Calculated properties

1. orthorhombic MnGe2O6(310) surface (No. 60): DFT (r2SCAN) E_vac − E_VBM 7.68 eV
2. Mg2Ni2Sn (P-3m1): r²SCAN+rVV10 shear modulus G 47 GPa, Young's modulus 120 GPa
3. monoclinic SrMgB2O5 (No. 14), La-for-Sr substitution, at the defect's most favorable μ limit: r²SCAN with HSE06 band edges formation energy in the +1 charge state with the Fermi level at the valence band maximum -3.74 eV, formation energy in the 0 charge state with the Fermi level at the valence band maximum 1.86 eV, formation energy in the -1 charge state with the Fermi level at the valence band maximum 7.02 eV
4. monoclinic Ga2O3, Ga vacancy defect next to a Ge-for-Ga substitution: PBE0 (remark: v_Ga can rearrange into a lower defect) E_bind (Ge_Ga^• + Vac_Ga′ ⇌ (Ge_Ga-Vac_Ga)^×, > 0 is attractive) 0.73 eV, E_bind (Ge_Ga^• + Vac_Ga′′′ ⇌ (Ge_Ga-Vac_Ga)′′, > 0 is attractive) 1.76 eV
5. cubic potassium sodium iron fluoride (K2NaFeF6) (No. 225): r²SCAN, at 300 K with vibrations vibrationally corrected r²SCAN volume at room temperature 14.66 A^3/atom
6. Cd4SeS3 (R3m), at 300 K: r²SCAN+rVV10 frequency at which the normalised accumulated lattice thermal conductivity reaches 50% 35 1/cm, frequency at which the normalised accumulated lattice thermal conductivity reaches 90% 75 1/cm
7. MnIn2Cl4 (Pbam): r²SCAN+U+rVV10 me*[001] 0.20 m0, electron effective mass along the a axis 1.1 m0, electron effective mass along the b axis 2.2 m0
8. monoclinic LiTl2SbCl6 (No. 12), neutral Tl vacancy defect, relative to the pure elements, supercell of 30 atoms: MACE-MPA-0 (machine-learned potential) E_form 1.57 eV